DFT (PBEsol) gives SnGeTe2 in P4/mmm a unit cell volume (4 atoms) of 113.5 Å³.
MACE-MPA-0 (machine-learned potential) gives YCo2BGe in I4mm, no. 107 a unit cell volume (Z = 2) of 137.3 Å³ and a volume per atom of 13.73 Å³.
PET-OMAD-S+D3(BJ) (machine-learned potential) gives 6H-CdI2 in P-3m1, no. 164 a unit cell volume of 291.1 Å³ and a number of formula units Z of 3.
r²SCAN+rVV10 gives PbFCl-type BaIF a unit cell volume of 170.9 Å³ and a number of atoms in the cell of 6.
DFT (PBE) gives YInSi2O7 in C2, no. 5 a unit cell volume of 282.5 Å³ and a number of formula units Z of 2.
r2SCAN meta-GGA predicts that K2PtS2 in Cmc2_1, no. 36 has a unit cell volume (20 atoms) of 497.6 Å³.
r2SCAN meta-GGA gives NaLiCaBr4 in Cm, no. 8 a unit cell volume (14 atoms) of 406.1 Å³ and a volume per atom of 29.01 Å³.
PBE0 gives NbSbO4 in Pna21 a unit cell volume of 329.0 Å³ and a number of formula units Z of 4.
r²SCAN+rVV10 gives SbPO4 in P2_1/m, no. 11 a unit cell volume (Z = 2) of 161.4 Å³.
r2SCAN meta-GGA predicts that Li2MgSiS4 in Pc, no. 7 has a unit cell volume (16 atoms) of 325.3 Å³.
PET-OMat-S (machine-learned potential) predicts that GaScN2 in P3m1 has a unit cell volume of 105.6 Å³, a number of formula units Z of 2 and a volume per atom of 13.21 Å³.
r2SCAN meta-GGA gives HfNbSb in I4/mmm a unit cell volume (Z = 4) of 250.6 Å³.
r²SCAN+rVV10 predicts that CuTaNbS4 in P3m1, no. 156 has a unit cell volume of 123.7 Å³ and a number of formula units Z of 1.
r2SCAN meta-GGA predicts that Ba2ZnBr4F2 in Pm, no. 6 has a unit cell volume (9 atoms) of 242.1 Å³ and a volume per atom of 26.90 Å³.
DFT (PBEsol) predicts that Pt5Rh3 in I4/mmm, no. 139 has a unit cell volume (Z = 2) of 231.3 Å³.
PET-OMat-S (machine-learned potential) gives ordered In0.75Ga0.25N in R-3m, no. 166 a unit cell volume (hexagonal axes, 24 atoms) of 293.7 Å³ and a volume per atom of 12.24 Å³.